Calculated properties

r²SCAN predicts that TlScS2 [P6_3/mmc] (at 300 kelvin) has a lattice thermal conductivity within one 100 nm grain (a) of 2.5 W/(m K), a lattice thermal conductivity within one 100 nm grain (b) of 2.5 W/(m K) and a lattice thermal conductivity within one 100 nm grain (c) of 0.71 W/(m K). r²SCAN gives orthorhombic lithium copper vanadate(121) surface (O-terminated, with a half layer of Li and 3 O beneath, from the bulk band edges) a surface electron affinity of 5.51 eV. HSE gives Co2HfSi2 [I4/mmm] (-2% isotropic strain within the (110) plane) a lowest optical phonon at the zone centre (negative if imaginary) of 141.6 cm⁻¹. r2SCAN with HSE06 band edges gives a W vacancy (VW) in cubic double perovskite barium magnesium tungstate a transition level above valence band (-2/-5) of 2.69 eV and a transition level below conduction band (-2/-5) of 1.63 eV. r²SCAN predicts that Ba(N3)Br [P2_1/m] has a mean Bader charge (Ba) of 1.62 e, a mean Bader charge (N) of -0.28 e and a mean Bader charge (Br) of -0.76 e. r²SCAN predicts that KAgZnCl4 [P2_1/m] has a r2SCAN gap without the coupling of 3.75 eV. r2SCAN+rVV10 with HSE06 band edges predicts that Ge vacancy in Sr2Ge2Se5 [P21/c] (site 4e at 0.49 0.02 0.69, in the growth that favours it most) (remark: further charges may be stable) has a formation energy with Fermi level in mid gap of 1.66 eV. r²SCAN gives SrLa4Se5(100) surface [I4/mmm] (thickness t = 8.5 Å) a computed band gap of 0.00 eV. HSE gives CaNiP2O7 [P-1] an electronic permittivity of 2.86, a refractive index of 1.69, a birefringence of 0.025, a reflectance below the gap of 0.066 and an electronic polarisability of 11.4 Å³ per formula unit. r²SCAN predicts that Ti3NiRh2Ga3 [P-62m] has a reflectance (450 nm) of 57 %, a reflectance (550 nm) of 55 %, a reflectance (633 nm) of 55 % and a reflectance (650 nm) of 54 %. r²SCAN gives a randomly mixed alloy of Au0.254Al0.746 [Fm-3m] a volume of 16.1 Å³ per atom. PBEsol+DMFT at 600 K predicts that Li2SnV2O6 [Pnma] (double counting: following, bands: pbesol, kelvin: 600) has a magnetic ions' share of the states at the poorer edge of the gap by DMFT, taken as 0 if there is no gap or a wide band sets it of 87 %. r²SCAN gives Tb4FeGa6Ge6 [Im-3m] a largest spin moment within a sphere without 4f moments of 2.37 μB. HSE predicts that Mn2FeIr2CoAlGa [Pmm2] (superlattice period 1 + 1) (remark: doubtful: the cells may differ in a second way, such as a distortion that only some of them made, so their differences needn't come from the stated change) has a density of states within about 0.4 eV of the Fermi level of 0.302 states/eV per atom and a spin polarisation near the Fermi level of -11.15 %. r²SCAN predicts that Pd2InGe [P2_1/m] has a mean Bader basin volume (Pd) of 18.8 Å³, a mean Bader basin volume (In) of 19.5 Å³ and a mean Bader basin volume (Ge) of 15.6 Å³. r²SCAN predicts that Ni12InSb3 [P4/mmm] has an interband ε2 (3 eV) of 8.8 and an interband ε2 (5 eV) of 8.7.